Calculated properties

Compound  Space group  System  Functional  Remark  Result
monoclinic NbSb$_{2}$(20-1) covered by tetragonal FePt(100)  -  -  r2SCAN+rVV10  -  work of separation 3.09 J/m²; shortest interatomic distance across the interface 2.60 angstrom; junction contact potential -0.0358 eV
KMoO$_{3}$(IO$_{3}$)  P2$_{1}$/c, #14  -  r2SCAN + SOC  -  energy separation of the spin-split valence bands 0.00 meV; valence-band spin-splitting coefficient α 0.00 eV Å; magnitude of the conduction-band spin splitting 0.00 meV; coefficient α of the linear-in-k spin splitting in the conduction band 0.00 eV Å
HfSiZrMgO$_{x}$ glass (Hf:Si:Zr:Mg = 47:31:13:9)  -  -  r2SCAN+rVV10  a learned potential made the glass; this method failed its lab check; its conductivities tend to be low  Allen–Feldman κ at 600 K 0.902 W m⁻¹ K⁻¹
Zr$_{6}$IrIn  R-3, #148  -  r2SCAN  -  PDOS(E$_{F}$) of zirconium 4d orbitals per eV per atom of Zr 1.08; PDOS(E$_{F}$) of iridium 5d orbitals per eV per atom of Ir 0.35; PDOS(E$_{F}$) of indium 5s orbitals per eV per atom of In 0.036; PDOS(E$_{F}$) of indium 5p orbitals per eV per atom of In 0.31
BaSr$_{4}$In$_{2}$  R-3m, #166  -  r2SCAN  -  calculated bandgap 0.00 eV
Ti$_{3}$Mo$_{3}$B$_{4}$  Amm2, #38  -  r2SCAN  -  ρ 6.94 g cm⁻³; decomposition energy (negative if stable) 8 meV atom⁻¹; cohesive energy per atom 6.27 eV atom⁻¹; D(E$_{F}$) 0.27 per eV per atom
MnRh14Pt  P4/mmm  -  r2SCAN  -  DOS at E$_{F}$ with SOC 1.17 per eV per atom; E$_{coh}$ with spin-orbit coupling 5.19 eV atom⁻¹
YPdPtIn  P-3m1, #164  -  r2SCAN  -  E$_{form}$ -0.99 eV atom⁻¹
Ca$_{5}$Al$_{2}$Bi$_{6}$  Pbam, #55  (100) slab, outermost layer Bi, subsurface Ca (out of CaBi$_{2}$), Al, Ca, Bi, Ca, Bi, 2 Bi (out of CaBi$_{2}$) and Ca  r2SCAN+rVV10  -  surface energy 0.67 J/m²
tetradymite-type Bi$_{2}$TeSe$_{2}$  -  native Te interstitial, in the growth that favours it most  r2SCAN+rVV10 with HSE06 band edges  further charges may be stable  defect formation energy ΔH$_{D}$,q (q = -2, E$_{F}$ = E$_{V}$) 4.18 eV
Y$_{4}$Ga$_{3}$Si  Pmm2, #25  -  r2SCAN  -  C$_{44}$ 49.3 GPa; C$_{55}$ 48.1 GPa; C$_{66}$ 81.4 GPa
Li$_{4}$InAsO$_{6}$  C2, #5  N atom occupying an O lattice site, site 4c at 0.22 0.3 0.73  HSE06  -  (0/+) defect level above the top of the valence band 1.02 eV; (0/+) defect level below the bottom of the conduction band 3.87 eV; (−/0) defect level above the top of the valence band 2.27 eV; (−/0) defect level below the bottom of the conduction band 2.62 eV